{"formula": "bismuth scandium oxide BiSc2O2", "sg": "I4/mmm", "xc": "r2SCAN meta-GGA", "magnitude of e²qQ/h at the Sc site [MHz]": 19.1, "highest ν_NQR(Sc) [MHz]": 4.10, "EFG tensor eigenvalue V_zz for O [×10²¹ V/m²]": 0.81, "EFG asymmetry parameter η at the O site": 0.00, "magnitude of e²qQ/h at the O site [MHz]": 0.504, "highest ν_NQR(O) [MHz]": 0.151}
{"formula": "Hf2Ni9Al", "sg": "P4/mmm", "xc": "r2SCAN meta-GGA", "magnitude of e²qQ/h at the Al site [MHz]": 0.619, "highest ν_NQR(Al) [MHz]": 0.186}
{"formula": "NH4MnAs3S6", "sg": "R3", "xc": "r2SCAN meta-GGA", "magnitude of e²qQ/h at the Mn site [MHz]": 7.44, "highest ν_NQR(Mn) [MHz]": 2.23, "EFG tensor eigenvalue V_zz for As [×10²¹ V/m²]": -21.5, "EFG asymmetry parameter η at the As site": 0.29, "magnitude of e²qQ/h at the As site [MHz]": 162, "highest ν_NQR(As) [MHz]": 82.0}
{"formula": "Mg2CuIn intermetallic", "sg": "P63/mmc", "xc": "r2SCAN meta-GGA", "magnitude of e²qQ/h at the Cu site [MHz]": 4.08, "highest ν_NQR(Cu) [MHz]": 2.04, "EFG tensor eigenvalue V_zz for In [×10²¹ V/m²]": 19.9, "EFG asymmetry parameter η at the In site": 0.00, "magnitude of e²qQ/h at the In site [MHz]": 371, "highest ν_NQR(In) [MHz]": 61.8}
{"formula": "LaSc2Pd4Al intermetallic", "sg": "R-3m", "xc": "r2SCAN meta-GGA", "magnitude of e²qQ/h at the Sc site [MHz]": 21.7, "highest ν_NQR(Sc) [MHz]": 4.64, "EFG tensor eigenvalue V_zz for Al [×10²¹ V/m²]": 0.11, "EFG asymmetry parameter η at the Al site": 0.00, "magnitude of e²qQ/h at the Al site [MHz]": 0.389, "highest ν_NQR(Al) [MHz]": 0.117}
{"formula": "Zr4ON", "sg": "C2/c", "xc": "r2SCAN meta-GGA", "magnitude of e²qQ/h at the N site [MHz]": 0.451, "highest ν_NQR(N) [MHz]": 0.383}
{"formula": "potassium zirconium fluoride KZr2F8", "sg": "C2/m", "xc": "r2SCAN meta-GGA", "magnitude of e²qQ/h at the Zr site [MHz]": 8.28, "highest ν_NQR(Zr) [MHz]": 2.28}
{"formula": "strontium magnesium zinc germanide SrMg2ZnGe", "sg": "I4mm", "xc": "r2SCAN meta-GGA", "magnitude of e²qQ/h at the Mg site [MHz]": 3.77, "highest ν_NQR(Mg) [MHz]": 1.06, "EFG tensor eigenvalue V_zz for Zn [×10²¹ V/m²]": -4.42, "EFG asymmetry parameter η at the Zn site": 0.00, "magnitude of e²qQ/h at the Zn site [MHz]": 13.0, "highest ν_NQR(Zn) [MHz]": 3.91}
{"formula": "cesium europium sulfide CsEuS2", "sg": "P63/mmc", "xc": "r2SCAN+rVV10", "magnitude of e²qQ/h at the S site [MHz]": 2.61, "highest ν_NQR(S) [MHz]": 1.30}
{"formula": "nickel palladium niobium telluride NiPdNbTe3", "sg": "P21/m", "xc": "r2SCAN+rVV10", "magnitude of e²qQ/h at the Pd site [MHz]": 76.7, "highest ν_NQR(Pd) [MHz]": 21.7, "EFG tensor eigenvalue V_zz for Nb [×10²¹ V/m²]": -3.47, "EFG asymmetry parameter η at the Nb site": 0.56, "magnitude of e²qQ/h at the Nb site [MHz]": 26.8, "highest ν_NQR(Nb) [MHz]": 4.36}
{"formula": "La2Rh3GaGe4", "sg": "P-4m2", "xc": "r2SCAN meta-GGA", "magnitude of e²qQ/h at the Ga site [MHz]": 19.4, "highest ν_NQR(Ga) [MHz]": 9.71}
{"formula": "CaSeHI", "sg": "P63mc", "xc": "r2SCAN+rVV10", "magnitude of e²qQ/h at the I site [MHz]": 69.5, "highest ν_NQR(I) [MHz]": 20.8}
{"formula": "Ta2NbAu intermetallic", "sg": "P4/mmm", "xc": "r2SCAN meta-GGA", "magnitude of e²qQ/h at the Nb site [MHz]": 65.8, "highest ν_NQR(Nb) [MHz]": 11.0}
{"formula": "BaAu8Zn4 intermetallic", "sg": "I4/mmm", "xc": "r2SCAN meta-GGA", "magnitude of e²qQ/h at the Zn site [MHz]": 9.76, "highest ν_NQR(Zn) [MHz]": 2.78}
{"formula": "Co(C2H8N2)(C2O4)", "sg": "P-1", "xc": "r2SCAN+rVV10", "magnitude of e²qQ/h at the Co site [MHz]": 100, "highest ν_NQR(Co) [MHz]": 19.5}
{"formula": "melilite-type V2ZnNa2O7", "xc": "r2SCAN meta-GGA", "magnitude of e²qQ/h at the Zn site [MHz]": 6.50, "highest ν_NQR(Zn) [MHz]": 1.95, "EFG tensor eigenvalue V_zz for V [×10²¹ V/m²]": -2.81, "EFG asymmetry parameter η at the V site": 0.96, "magnitude of e²qQ/h at the V site [MHz]": 3.54, "highest ν_NQR(V) [MHz]": 0.683}
{"formula": "BaAu4Bi4 intermetallic", "sg": "P42/nmc", "xc": "r2SCAN+rVV10", "magnitude of e²qQ/h at the Bi site [MHz]": 361, "highest ν_NQR(Bi) [MHz]": 59.4}
{"formula": "Ti3ON3", "sg": "I-43m", "xc": "r2SCAN meta-GGA", "magnitude of e²qQ/h at the O site [MHz]": 0.684, "highest ν_NQR(O) [MHz]": 0.205, "EFG tensor eigenvalue V_zz for N [×10²¹ V/m²]": -1.13, "EFG asymmetry parameter η at the N site": 0.03, "magnitude of e²qQ/h at the N site [MHz]": 0.558, "highest ν_NQR(N) [MHz]": 0.423}
{"formula": "cesium lithium gallium sulfide Cs2Li3GaS4", "sg": "Ibam", "xc": "r2SCAN meta-GGA", "magnitude of e²qQ/h at the Ga site [MHz]": 6.29, "highest ν_NQR(Ga) [MHz]": 3.16, "EFG tensor eigenvalue V_zz for S [×10²¹ V/m²]": 9.10, "EFG asymmetry parameter η at the S site": 0.06, "magnitude of e²qQ/h at the S site [MHz]": 15.3, "highest ν_NQR(S) [MHz]": 7.64}
{"formula": "KCeVS4", "sg": "P21/m", "xc": "r2SCAN+rVV10", "magnitude of e²qQ/h at the V site [MHz]": 3.78, "highest ν_NQR(V) [MHz]": 0.768}
{"formula": "C11H14N2OS", "sg": "P-1", "xc": "r2SCAN+rVV10", "magnitude of e²qQ/h at the S site [MHz]": 34.3, "highest ν_NQR(S) [MHz]": 18.4}
{"formula": "barium lanthanum telluride BaLaTe2", "sg": "P63/mmc", "xc": "r2SCAN+rVV10", "magnitude of e²qQ/h at the La site [MHz]": 2.10, "highest ν_NQR(La) [MHz]": 0.450, "EFG tensor eigenvalue V_zz for Te [×10²¹ V/m²]": -0.59, "EFG asymmetry parameter η at the Te site": 0.00}
{"formula": "ThAsO4Br", "sg": "C2/m", "xc": "r2SCAN meta-GGA", "magnitude of e²qQ/h at the As site [MHz]": 45.6, "highest ν_NQR(As) [MHz]": 23.5, "EFG tensor eigenvalue V_zz for Br [×10²¹ V/m²]": 10.0, "EFG asymmetry parameter η at the Br site": 0.54, "magnitude of e²qQ/h at the Br site [MHz]": 74.7, "highest ν_NQR(Br) [MHz]": 39.1}
{"formula": "Sc2HfNi9 intermetallic", "sg": "P63/mmc", "xc": "r2SCAN meta-GGA", "magnitude of e²qQ/h at the Hf site [MHz]": 1628, "highest ν_NQR(Hf) [MHz]": 349}
{"formula": "lanthanum europium platinum germanide LaEuPt2Ge4", "sg": "Amm2", "xc": "r2SCAN meta-GGA", "magnitude of e²qQ/h at the Eu site [MHz]": 93.2, "highest ν_NQR(Eu) [MHz]": 27.3}
{"formula": "BaFeZnGa2 intermetallic", "sg": "P4/mmm", "xc": "r2SCAN meta-GGA", "magnitude of e²qQ/h at the Ga site [MHz]": 64.0, "highest ν_NQR(Ga) [MHz]": 32.4}
{"formula": "MgNaPO4", "sg": "Pnma", "xc": "r2SCAN meta-GGA", "magnitude of e²qQ/h at the Mg site [MHz]": 7.16, "highest ν_NQR(Mg) [MHz]": 2.04, "EFG tensor eigenvalue V_zz for P [×10²¹ V/m²]": -0.95, "EFG asymmetry parameter η at the P site": 0.53}
{"formula": "Sc3Pd4Al intermetallic", "sg": "I4/mmm", "xc": "r2SCAN meta-GGA", "magnitude of e²qQ/h at the Al site [MHz]": 0.628, "highest ν_NQR(Al) [MHz]": 0.188}
{"formula": "Mg2Au5Ga intermetallic", "sg": "Pbam", "xc": "r2SCAN meta-GGA", "magnitude of e²qQ/h at the Ga site [MHz]": 12.0, "highest ν_NQR(Ga) [MHz]": 6.75}
{"formula": "C10H10AuClN2S2", "sg": "C2/c", "xc": "r2SCAN+rVV10", "magnitude of e²qQ/h at the S site [MHz]": 28.6, "highest ν_NQR(S) [MHz]": 14.5, "EFG tensor eigenvalue V_zz for Cl [×10²¹ V/m²]": 2.30, "EFG asymmetry parameter η at the Cl site": 0.81, "magnitude of e²qQ/h at the Cl site [MHz]": 4.54, "highest ν_NQR(Cl) [MHz]": 2.51}
{"formula": "titanium vanadium gallium nitride TiVGaN", "sg": "P-3m1", "xc": "r2SCAN meta-GGA", "magnitude of e²qQ/h at the V site [MHz]": 1.10, "highest ν_NQR(V) [MHz]": 0.235, "EFG tensor eigenvalue V_zz for Ga [×10²¹ V/m²]": -13.6, "EFG asymmetry parameter η at the Ga site": 0.00, "magnitude of e²qQ/h at the Ga site [MHz]": 56.2, "highest ν_NQR(Ga) [MHz]": 28.1}
{"formula": "ScCuGeTe3", "sg": "Cmcm", "xc": "r2SCAN+rVV10", "magnitude of e²qQ/h at the Sc site [MHz]": 6.85, "highest ν_NQR(Sc) [MHz]": 1.37, "EFG tensor eigenvalue V_zz for Ge [×10²¹ V/m²]": -1.68, "EFG asymmetry parameter η at the Ge site": 0.91, "magnitude of e²qQ/h at the Ge site [MHz]": 7.97, "highest ν_NQR(Ge) [MHz]": 1.23}